DFT results

Y4MnFe2AlO12 [#14] / DFT-r2SCAN (remark: the magnetic order is undecided) / net magnetic moment 0.20 μB/atom
ZrCoGe3 [Pbcm] / DFT-r2SCAN / volume 16.2 Å³/atom
Y4Mg3Fe [#123] / DFT-r2SCAN / wavelength (dip in reflectance) 580 nm / reflectance (dip in reflectance) 48 %
Cu2GeTe2S [#44] / DFT-HSE06 / calculated band gap with spin-orbit coupling 0.00 eV
Li(110) coating on MoSi2(001) / r2SCAN+rVV10 (remark: this method failed its lab check) / work of separation 2.24 J/m² / work of adhesion (at most twice the metal's surface energy) 1.10 J/m² / contact angle 0 degrees
Mg2HgZnS4 [I-42m], electrons / HSE06 with spin–orbit coupling / Seebeck coefficient at 300 K (doping 1e+18 per cm³) -305 μV/K / Seebeck coefficient at 300 K (doping 1e+19 per cm³) -129 μV/K / Seebeck coefficient at 300 K (doping 1e+20 per cm³) -35 μV/K
Ga0.5625Al0.4375Sb/Ga0.125Al0.875Sb heterojunction, strained to InAs (001) / HSE06 with spin–orbit coupling / electron barrier from the first layer into the second 0.047 eV / hole barrier from the first layer into the second 0.198 eV / calculated first layer's gap 1.113 eV / calculated second layer's gap 1.358 eV
hexagonal perovskite barium vanadium sulfide / DFT-r2SCAN / reflectance (450 nm) 24 % / reflectance (550 nm) 27 % / reflectance (633 nm) 23 % / reflectance (650 nm) 22 %
Sr2Sn3O8 [P63mc] / DFT-r2SCAN / bulk over shear modulus 3.58 / longitudinal sound speed 5.20 km/s / transverse sound speed 2.35 km/s / mean sound speed 2.65 km/s / Debye temperature 316 K / minimum lattice thermal conductivity 0.89 W/(m K)
Ca3Cu2Zn2As4 [P-3m1] / DFT-r2SCAN / shear modulus 45.0 GPa / Young's modulus 111 GPa / Poisson ratio 0.23 / density 5.05 g/cm³ / hydrostatic bulk modulus 66.6 GPa / universal anisotropy index 0.41
Mg3Au4Al2 [#12] / DFT-r2SCAN / bulk modulus 93 GPa
Ba2Rh6SnAs [#148] / DFT-r2SCAN / plasma frequency 2.49 eV / rms Fermi velocity 2.30 ×10⁵ m/s / resistivity times mean free path 19.3 ×10⁻¹⁶ Ω m² / lowest plasma frequency 1.72 eV / highest plasma frequency 2.80 eV / resistivity times mean free path along best axis 15.7 ×10⁻¹⁶ Ω m²
MnAu2Sn [Fm-3m], +1.5% uniaxial strain along [111] / DFT (LDA) / volume 17.5 Å³/atom
LaFeRhGe2 [#119] / r2SCAN+DMFT at 600 K with a fixed double counting, paramagnetic, from the conductivity under 0.5 eV / plasma energy of the conductivity under 0.5 eV by DMFT 3.60 eV
Li2HgSiO4 [#121] / DFT-r2SCAN / energy above hull 22 meV/atom / cohesive energy 4.59 eV/atom / density 5.75 g/cm³ / formation energy with spin-orbit coupling -2.129 eV/atom
amorphous Al25Hf12.5O62.5, C_Al / DFT-HSE06 (remark: this method missed its lab check; a learned potential made the glass; only 2 of 6 sites gave a value) / standard deviation over sites of the vertical level above valence band (charge 0 to -1) 0.31 eV
P63/mmc La(0001) on I-4 Ni3P(110) / r2SCAN+rVV10 / work of separation 3.04 J/m² / shortest distance across 2.58 Å / contact potential -1.47 eV
DyAl2C2 [P-3m1] / r2SCAN, from the optical spectrum / plasma energy of the free electrons 4.98 eV
Tc(10-11) [P6_3/mmc]/Sr3BiN(100) [Pm-3m] interface / r2SCAN+rVV10 / shortest distance across 2.09 Å / interface dipole 3.13 eV
Ba2AuP3 [#14] / r2SCAN+rVV10 / mean electron effective mass 0.80 m_e
GaAs, S migration by the interstitial mechanism, zinc-blende, charge 0 / RPA+ on HSE06's orbitals / migration barrier (in all three dimensions) 0.85 eV
Sc2IrCo3 [#166], Sc_Ir^{×}, 24-atom cell, from the pure elements / optPBE-vdW / formation energy 2.35 eV
Ti5VRh4 [#123] / DFT-r2SCAN / electrons per atom (filled shells, Ti 3d) 2.8 / band centre from the Fermi level (filled shells, Ti 3d) -2.47 eV / electrons per atom (filled shells, V 3d) 4.0 / band centre from the Fermi level (filled shells, V 3d) -1.39 eV / electrons per atom (filled shells, Rh 4d) 8.3 / band centre from the Fermi level (filled shells, Rh 4d) -3.61 eV
PtF4(010) [Fdd2]/Sc2O2S(0001) [P6_3/mmc] interface / r2SCAN+rVV10 / work of separation 0.80 J/m² / shortest distance across 2.18 Å / interface dipole 3.76 eV